Simulation summary

1. KAgTa2O6 in Fm-3m: DFT-r2SCAN theoretical least direct gap 2.55 eV
2. hexagonal CsScI3 in P63/mmc: DFT-HSE06 theoretical least direct gap 0.93 eV
3. orthorhombic Rb2W4O13 in Pbcm: DFT-HSE06 theoretical least direct gap 3.99 eV
4. Fe(OH)Cl in P-3m1: r²SCAN+rVV10 theoretical least direct gap 0.95 eV
5. rhombohedral LaAgTi2O6 in R32: DFT-HSE06 theoretical least direct gap 3.06 eV, density 6.30 g/cm³, energy above competing phases 66 meV/atom
6. triclinic CuBeGe2SiAs5 in P1: DFT-HSE06 theoretical least direct gap 1.33 eV, density 4.99 g/cm³, energy above competing phases 14 meV/atom
7. orthorhombic TlPbTeI in Cmc21: DFT-HSE06 theoretical least direct gap 1.72 eV
8. trigonal Tl2SnF6 in P-3m1: DFT-HSE06 theoretical least direct gap 5.44 eV
9. CsTcH8 in Cc: DFT-r2SCAN theoretical least direct gap 4.14 eV
10. Ca3O2(OH)2 in R-3m: DFT-HSE06 theoretical least direct gap 5.94 eV
11. orthorhombic MgMoTeO6 (magnesium tellurite molybdate) in P21212: DFT-HSE06 theoretical least direct gap 4.28 eV
12. rhombohedral CaGe(BO3)2 in R-3: DFT-HSE06 theoretical least direct gap 6.94 eV
13. orthorhombic Na2BiSb in P212121: DFT-HSE06 theoretical least direct gap 0.67 eV
14. orthorhombic As2O5 (arsenic anhydride) in P212121: DFT-HSE06 theoretical least direct gap 3.94 eV
15. antifluorite Na2S in Fm-3m: DFT-HSE06 theoretical least direct gap 3.57 eV
16. orthorhombic CsMgAlF6 in Imma: DFT-HSE06 theoretical least direct gap 9.50 eV